DFT results

Within r2SCAN+rVV10 with HSE06 band edges, hexagonal BaNiO3(11-20) on top of tetragonal Ca4Bi2O(001) is found to have a valence offset (film less substrate) of -3.01 eV and a conduction offset (film less substrate) of -0.73 eV.

tetragonal NiSi3P4(102) on top of orthorhombic MgNb2O6(010) was studied in r2SCAN+rVV10 with HSE06 band edges, where its valence offset (film less substrate) equals 4.01 eV and its conduction offset (film less substrate) equals -0.255 eV.

Within r2SCAN+rVV10 with HSE06 band edges, Fm-3m LiCl(100) on Fm-3m CsF(110), fit 2 is found to have a valence offset (film less substrate) of -0.296 eV and a conduction offset (film less substrate) of 0.252 eV.

orthorhombic Sr2Ta2O7(010) on top of cubic SrTiO3(110) was studied in r2SCAN+rVV10 with HSE06 band edges, where its valence offset (film less substrate) equals -0.75 eV and its conduction offset (film less substrate) equals 0.27 eV.

tetragonal HfSiO4(101) on top of tetragonal BaAl2Te4(100) was studied in r2SCAN+rVV10 with HSE06 band edges, where its valence offset (film less substrate) equals -2.77 eV and its conduction offset (film less substrate) equals 2.51 eV.

P-6m2 InSe(0001) on Fm-3m RbBr(100) was studied in r2SCAN+rVV10 with HSE06 band edges, where its valence offset (film less substrate) equals 0.95 eV and its conduction offset (film less substrate) equals -3.31 eV.

Within r2SCAN+rVV10 with dielectric-dependent hybrid r2SCAN band edges, tetragonal HgCdTe2(100) [zincblende (110)] on top of cubic AgI(110), coincidence cell 2 (remark: not checked against measurements) is found to have a valence offset (film less substrate) of 0.96 eV and a conduction offset (film less substrate) of -1.51 eV.

Within r2SCAN+rVV10 with HSE06 band edges, trigonal MgCl2(0001) on top of orthorhombic PbBr2(001) is found to have a valence offset (film less substrate) of -2.01 eV and a conduction offset (film less substrate) of 1.48 eV.

rhombohedral GaF3(10-14) on top of cubic Xe(110) was studied in r2SCAN+rVV10 with HSE06 band edges, where its valence offset (film less substrate) equals -5.62 eV and its conduction offset (film less substrate) equals -4.83 eV.

Within r2SCAN+rVV10 with HSE06 band edges, orthorhombic PbZrO3(001) on top of cubic ScNiSb(100) is found to have a valence offset (film less substrate) of -3.25 eV and a conduction offset (film less substrate) of -0.08 eV.

Within r2SCAN+rVV10 with HSE06 band edges, tetragonal CuAlS2(110) on top of rhombohedral LaAlO3(11-20) is found to have a valence offset (film less substrate) of 2.50 eV and a conduction offset (film less substrate) of 0.390 eV.

Within r2SCAN+rVV10 with HSE06 band edges, rhombohedral ZrCl2(0001) on top of tetragonal HgCdTe2(100) [zincblende (110)] is found to have a valence offset (film less substrate) of 0.70 eV and a conduction offset (film less substrate) of 1.63 eV.

Within r2SCAN+rVV10 with HSE06 band edges, tetragonal AuI(001) on top of cubic KMgF3(100) is found to have a valence offset (film less substrate) of 4.29 eV and a conduction offset (film less substrate) of -3.40 eV.

cubic ZnS(100) on top of tetragonal ZnGeP2(100), coincidence cell 2 was studied in HSE (remark: not checked against measurements), where its valence offset (film less substrate) equals -0.78 eV and its conduction offset (film less substrate) equals 0.76 eV.

Within r2SCAN+rVV10 with HSE06 band edges, cubic Be2C(111) on top of cubic ScN(100) is found to have a valence offset (film less substrate) of 0.53 eV and a conduction offset (film less substrate) of 1.52 eV.

tetragonal BiOCl(001) on top of cubic BaS(100) was studied in r2SCAN+rVV10 with HSE06 band edges, where its valence offset (film less substrate) equals -2.65 eV and its conduction offset (film less substrate) equals -2.36 eV.